Calculated properties

Calculations on Ag4Cu (Cmcm) with r²SCAN yield a conventional cell volume (Z = 4) of 323.6 Å³. With r²SCAN, we obtain for tetragonal vanadium antimonide (VSb₂) (I4/mcm) a volume of the conventional unit cell of 256.7 Å³ and a number of formula units Z of 4. With r²SCAN, we obtain for orthorhombic Ti-Ga-Al compound Ti₂Ga₃Al (Cmmm) a unit-cell volume (12 atoms) of 184.8 Å³. Calculations on Ba2Co2O5 (I41/amd) with r²SCAN yield a conventional cell volume (Z = 4) of 559.1 Å³. Calculations on C22H32S4 (P-1) with r²SCAN+D3(BJ)-ATM yield a cell volume of 517.0 Å³ and a number of atoms in the cell of 58. With r²SCAN, we obtain for orthorhombic Mg-Pd-Pt compound Mg₆Pd₅Pt (Cmmm) a conventional cell volume of 375.4 Å³ and a number of atoms in the cell of 24. With PET-MAD-S 1.6 (machine-learned potential), we obtain for tetragonal Hf-Pd-Cu compound HfPd₂Cu (P4/mmm) a volume of the unit cell of 60.61 Å³ and a number of atoms in the cell of 4. With r²SCAN+D3(BJ), we obtain for ZnY2Cu2 (P4/mbm) a unit-cell volume (10 atoms) of 195.5 Å³. Calculations on monoclinic strontium cobalt manganese oxide (Sr₅Co₂MnO₁₀) (Cm) with PBE+U yield a cell volume (36 atoms) of 515.5 Å³. With r²SCAN, we obtain for cubic yttrium platinum antimonide (YPtSb) (F4̄3m) a volume of the unit cell of 285.4 Å³ and a number of formula units Z of 4. Calculations on Mn3Sn3GeO8 (P1) with PBE+U yield a cell volume (30 atoms) of 576.6 Å³. With PBE+U, we obtain for Sr2CaMn3O6 (Fmmm) a unit cell volume of 1476 Å³ and a number of atoms in the cell of 96. With HSE06+D3, we obtain for tetragonal Cd₂SeS (P4̄m2) a unit cell volume of 104.2 Å³ and a number of formula units Z of 1. With r²SCAN+rVV10, we obtain for Gd3Mg8Bi8 (R-3m) a volume of the conventional unit cell (hexagonal axes) of 1645 Å³ and a number of formula units Z of 3. With r²SCAN+rVV10, we obtain for orthorhombic InSCl (Pmmn) a volume of the unit cell of 143.0 Å³, a number of atoms in the cell of 6 and a volume per atom of 23.84 Å³. With r²SCAN, we obtain for half-Heusler MnPdTe a volume of the unit cell (12 atoms) of 252.1 Å³ and a volume per atom of 21.01 Å³. Calculations on cubic copper selenide (Cu₂Se) (Pn3̄m) with CHGNet 0.3.0 (machine-learned potential) yield a unit cell volume of 149.0 Å³ and a number of atoms in the cell of 6. Calculations on orthorhombic barium titanium ruthenium oxide (Ba₂TiRuO₆) (Amm2) with SevenNet-0 (machine-learned potential) yield a volume of the unit cell (Z = 2) of 267.1 Å³. Calculations on rhombohedral cadmium gallium bismuth sulfide (CdGa₄Bi₄S) (R3m) with r²SCAN yield a unit-cell volume (hexagonal axes, Z = 3) of 922.9 Å³. Calculations on cubic radium sulfide (RaS) (Fm3̄m) with optB88-vdW yield a unit cell volume of 285.9 Å³, a number of formula units Z of 4 and a volume per atom of 35.74 Å³. Calculations on orthorhombic Zr-Co compound Zr₃Co (Cmcm) with LDA yield a cell volume V (Z = 4) of 295.2 Å³. With HSE06+D3, we obtain for BiBr2Cl (Cmcm) a unit cell volume of 437.0 Å³, a number of formula units Z of 4 and a volume per atom of 27.31 Å³. With r²SCAN, we obtain for orthorhombic SrCuVO₄(OH) (P2₁2₁2₁) a unit cell volume of 428.4 Å³ and a number of atoms in the cell of 36. Calculations on orthorhombic sodium cadmium iodide (NaCdI₃) (Fmmm) with HSE yield a volume of the conventional unit cell of 2597 Å³ and a number of atoms in the cell of 40.